Calculated properties

| crystal | symmetry | case | method | specific surface energy [J/m^2] |
|---|---|---|---|---|
| Cu4Ge4Li7Mg | #215 | (221) surface plane | PBEsol | 1.10 |